Computed values

The (110) surface of Ni5Ge in Cmme (6.0 Å film) was studied in GGA-PBEsol, where its specific surface energy equals 1.98 J m-2.
Within HSE, Se on Zn's site in MgZn7Se8 in F-43m (site 4b at 0.5 0.5 0.5) is found to have a (2+/+) defect level above the top of the valence band of 0.23 eV, a (2+/+) defect level below the bottom of the conduction band of 2.26 eV, a (+/0) defect level above the top of the valence band of 0.63 eV, a (+/0) defect level below the bottom of the conduction band of 1.86 eV, a (0/-) defect level above the top of the valence band of 2.05 eV and a (0/-) defect level below the bottom of the conduction band of 0.44 eV.
Within HSE06+SOC, electrons in Zn3O(SO4)2 in P21/m is found to have a Seebeck coefficient α for a doping density of 1e+18/cm³ at 600 K of -483 μV K⁻¹, a Seebeck coefficient α for a doping density of 1e+19/cm³ at 600 K of -288 μV K⁻¹ and a Seebeck coefficient α for a doping density of 1e+20/cm³ at 600 K of -116 μV K⁻¹.
AsNi$_{9}$Ti$_{2}$ in P4/mmm, no. 123 was studied in r²SCAN, where its 4p orbital population per As atom (occupied states) equals 3.8 and its DOS-weighted average of E − E$_{F}$ over occupied As 4p states equals -5.79 eV.
CoLa$_{2}$Ru in Amm2, no. 38 was studied in r²SCAN, where its shear elastic modulus equals 11 GPa and its elastic modulus equals 31 GPa.
Manganese incorporated on the zirconium site ($\mathrm{Mn_{Zr}}$) in a-O-Zr-Al (18.2 at.% Zr and 18.2 at.% Al, balance O) (mean over sites) was studied in HSE (remark: this method failed its lab check; a learned potential made the glass), where its U_eff = E(q+1) + E(q−1) − 2E(q) at q = -1 equals 1.47 eV.
GeSi in P6$_{3}$mc, no. 186 (+1% biaxial strain in the (10-10) plane) was studied in Tersoff (force field), where its lowest ω$_{opt}$(Γ) (< 0 if imaginary) equals 86.82 1/cm.
F$_{5}$PdSr in Immm, no. 71 was studied in LDA, where its electronic DOS in a window of about ±0.2 eV centered on the Fermi energy equals 0.103 states/eV per atom.